KYS2 [P-3m1]
functional: PET-OMat-S+D3(BJ) (machine-learned potential)
unit cell volume (Z = 1): 101.9 Å³
volume per atom: 25.48 Å³

tetragonal BeCd₄Se₅ [I4̄]
functional: r2SCAN
cell volume V: 520.6 Å³
number of atoms in the cell: 20

GeZrO3 [Pm-3m]
functional: PET-OMat-S (machine-learned potential)
cell volume (5 atoms): 70.60 Å³
volume per atom: 14.12 Å³

hexagonal NbRh₃ [P6₃/mmc]
functional: HISS+SOC
volume of the conventional unit cell (8 atoms): 112.7 Å³

monoclinic InGa₃Al₂N₆ [Cm]
functional: PBE
unit cell volume: 288.8 Å³
number of atoms in the cell: 24
volume per atom: 12.03 Å³

KHfO3 [Pm-3m]
functional: r2SCAN
cell volume V (Z = 1): 71.75 Å³

TiV2N [P4/nmm]
functional: PBEsol
unit cell volume: 91.05 Å³
number of formula units Z: 2

trigonal In₃Ga₂AlN₆ [P3m1]
functional: GFN1-xTB (tight binding)
unit-cell volume (12 atoms): 178.8 Å³
volume per atom: 14.90 Å³

rhombohedral Mg₂Ir₃Sn [R3̄m]
functional: r2SCAN
cell volume V (hexagonal axes, 18 atoms): 315.9 Å³

δ′-Ti₂N [I4₁/amd]
functional: GFN1-xTB (tight binding)
cell volume (12 atoms): 146.8 Å³

rhombohedral Rb₃Y₃PuTe₈ [R3̄m]
functional: r2SCAN+rVV10
cell volume V (hexagonal axes, 45 atoms): 1751 Å³
volume per atom: 38.92 Å³

Ba3PbCl4F4 [P4mm]
functional: r2SCAN
conventional cell volume: 272.3 Å³
number of atoms in the cell: 12

tetragonal TaFeRh₂ [P4/mmm]
functional: PBEsol
unit cell volume: 54.65 Å³
number of formula units Z: 1

hexagonal La₆AuIn₂ [P6̄2m]
functional: PBEsol
unit-cell volume: 272.0 Å³
number of atoms in the cell: 9

BaSr2Tc3O9 [Imma]
functional: HSE06
unit cell volume: 751.8 Å³
number of atoms in the cell: 60

rhombohedral SrCa₃Ag₆Al₂ [R3m]
functional: PBEsol
unit cell volume (hexagonal axes): 768.2 Å³
number of atoms in the cell: 36
volume per atom: 21.34 Å³

orthorhombic BaPtBi [Imma]
functional: r2SCAN+rVV10
unit cell volume: 373.8 Å³
number of formula units Z: 4

orthorhombic Sr₂InGeSe₅ [Cmc2₁]
functional: r2SCAN+rVV10
volume of the unit cell: 951.5 Å³
number of atoms in the cell: 36

MgGeN2 [Cm]
functional: SevenNet-l3i5+D3(BJ) (machine-learned potential)
volume of the conventional unit cell: 189.4 Å³
number of atoms in the cell: 16

hexagonal Hf₄AlC₂ [P6₃/mmc]
functional: r2SCAN+rVV10
unit cell volume (Z = 2): 229.0 Å³

tetragonal GeO [P4/nmm]
functional: r2SCAN+rVV10
unit cell volume: 54.32 Å³
number of formula units Z: 2

K4Ag3NiTe4 [P-42m]
functional: r2SCAN
conventional cell volume (12 atoms): 355.8 Å³

tetragonal CdIn₂GeAs₄ [I4̄2m]
functional: PBEsol
volume of the conventional unit cell: 425.1 Å³
number of atoms in the cell: 16

monoclinic LaTaO₄ [P2/c]
functional: PBEsol
unit cell volume: 162.7 Å³
number of formula units Z: 2